First-principles data

tetragonal zirconium chloronitride (P4/nmm) was studied in r2SCAN+D4, where its total magnetic moment per formula unit equals 0.00 μ_B.